Simulation summary

compound, symmetry, theory, remark, result
Ir2InSn, P4/mmm, DFT-LDA, -, conventional cell volume 66.02 Å³; number of formula units Z 1
Mg2Cd3Se3S2, Cm, DFT (r2SCAN), -, conventional cell volume 525.9 Å³; number of formula units Z 2
Hg3SeTe2, Cm, PET-MAD-S 1.6 (machine-learned potential), -, conventional cell volume 402.7 Å³; number of formula units Z 2
IrPt2Zn, P4/mmm, SCAN, -, conventional cell volume 56.16 Å³; number of formula units Z 1
NaScTe2, R-3m, r2SCAN+rVV10, -, conventional cell volume (hexagonal axes) 341.2 Å³; number of formula units Z 3; volume per atom 28.43 Å³
benitoite-type KMgP3O9, -, DFT (r2SCAN), -, conventional cell volume 373.0 Å³; number of atoms in the cell 28
La3Bi2Te, P-3m1, DFT (r2SCAN), -, conventional cell volume (Z = 1) 216.4 Å³
Os4Pt4In2P, P4/mmm, DFT (r2SCAN), -, conventional cell volume 171.2 Å³; number of atoms in the cell 11
AgZn2InS4, I-42m, DFT (r2SCAN), -, conventional cell volume (16 atoms) 350.9 Å³; volume per atom 21.93 Å³
BaAgCuAs2, I-4m2, hybrid DFT (HSE06), -, conventional cell volume (Z = 2) 220.1 Å³
L11 CuNi, -, MACE-MPA-0 (machine-learned potential), -, conventional cell volume (hexagonal axes) 68.20 Å³; number of atoms in the cell 6
LaGa2, P6/mmm, DFT (r2SCAN), -, conventional cell volume (Z = 1) 71.70 Å³; volume per atom 23.90 Å³
wolframite-type FeVO4, P2/c, DFT (r2SCAN), -, conventional cell volume 118.1 Å³; number of formula units Z 2
Ca3ScCu4, P4/mmm, SevenNet-0 (machine-learned potential), -, conventional cell volume 167.3 Å³; number of formula units Z 1
ordered Al1.5In0.5Ge2O7, R-3m, TM, -, "conventional cell volume (hexagonal axes, 66 atoms) 636.1 Å³"
Ta3Mo5, Pmmm, EAM (force field), -, conventional cell volume (Z = 1) 131.0 Å³; volume per atom 16.37 Å³
YScGa2, Amm2, SevenNet-0 (machine-learned potential), -, conventional cell volume (8 atoms) 177.6 Å³
Nb3Ni4, I4/mmm, DFT (PBEsol), -, conventional cell volume 189.6 Å³; number of formula units Z 2
LaO, P4/nmm, vdW-DF3-opt2, -, conventional cell volume (Z = 2) 104.2 Å³
CaHfPb2O6, F-43m, DFT (PBEsol), doubtful: two programs disagree under PBEsol, conventional cell volume 569.4 Å³; number of atoms in the cell 40
La3Tl3Se2STe3, Cm, DFT (PBEsol), -, conventional cell volume (24 atoms) 790.3 Å³
Ta5Mo, Cmmm, MACE-MPA-0 (machine-learned potential), -, conventional cell volume (12 atoms) 213.0 Å³
BaIn, Pm-3m, PET-OMat-S (machine-learned potential), -, conventional cell volume (2 atoms) 78.48 Å³; volume per atom 39.24 Å³
ordered Ga0.2Al0.8P, R3m, r2SCAN+D3(BJ), -, conventional cell volume (hexagonal axes) 607.3 Å³; number of atoms in the cell 30
LiTi3Te6, P-31m, DFT-LDA, -, conventional cell volume 238.9 Å³; number of atoms in the cell 10; volume per atom 23.89 Å³
SiBiTe3, P-31m, DFT-LDA, -, conventional cell volume (10 atoms) 319.3 Å³; volume per atom 31.93 Å³
MgY2Al, Immm, MS0, -, conventional cell volume (Z = 2) 198.5 Å³; volume per atom 24.81 Å³
LaCu2InO4, C2/m, DFT (PBE), -, conventional cell volume 262.1 Å³; number of atoms in the cell 16; volume per atom 16.38 Å³
Zn3S2Se, P3m1, DFT (PBE), -, conventional cell volume (Z = 2) 255.2 Å³
NbCu, P4/mmm, LAK, -, conventional cell volume (Z = 1) 31.16 Å³
HfZr3NbN5, Imm2, DFT (PBEsol), -, conventional cell volume (Z = 2) 228.7 Å³; volume per atom 11.43 Å³
CrAl4, I4/m, DFT (PBEsol), -, conventional cell volume (Z = 2) 142.6 Å³